- Mg8Ga3Sn3 (space group P-1): r2SCAN meta-GGA (ρλ)_max (worst transport axis) 16.1 ×10⁻¹⁶ Ω m²
- Cl4F2In2Nb (space group C2/m): HSE06 hybrid DFT calculated direct gap E_g^dir 2.30 eV
- Mg3CrN4 (space group Pmn21), electrons: r2SCAN + SOC Seebeck coefficient (1e+18 cm⁻³ doping, 300 K) -733 μV/K, Seebeck coefficient (1e+19 cm⁻³ doping, 300 K) -535 μV/K, Seebeck coefficient (1e+20 cm⁻³ doping, 300 K) -338 μV/K, Seebeck coefficient (1e+21 cm⁻³ doping, 300 K) -150 μV/K
- ordered In0.5Al0.5Se (space group C2/c), negative charge carriers (e⁻): HSE06 + SOC Seebeck coefficient (1e+18 cm⁻³ doping, 900 K) -235 μV/K, Seebeck coefficient (1e+19 cm⁻³ doping, 900 K) -286 μV/K, Seebeck coefficient (1e+20 cm⁻³ doping, 900 K) -131 μV/K
- tungsten(VI) oxide (WO3) (space group Cmcm): r2SCAN shifted to the HSE06 gap n_a(589 nm) 2.36, n_b(589 nm) 2.22, index of refraction along c at a wavelength of 589 nm 2.42 [measured: WO3 (P21/c): refractive index = 2.3, refractive index = 2.5 (single crystal, 298 K, mean of principal indices, modified Chaulnes method)]
- CoPt5V4 (space group Pmmm): r2SCAN + SOC anisotropy constant K 1.83 MJ/m³, MAE 0.32 meV per magnetic atom
- Zr5BBi3 (space group P63/mcm): r2SCAN meta-GGA ε_1 at 633 nm 5.0, absorptive part ε_2 of the complex permittivity for 633 nm light 22
- CaCl6Li2Mn (space group R3): r2SCAN+U calculated band-gap energy 4.91 eV